* InSnCu₂ [P3̄m1], P-3m1 order with 25% unlike pairs: PET-OMat-S (machine-learned potential) total energy with respect to the P3̄m1 configuration with 50% unlike-atom pairs 6.073 meV per atom